## VW3Se7Te in P3m1
r²SCAN+D3(BJ) results
magnetization M: 0.08 μ_B/atom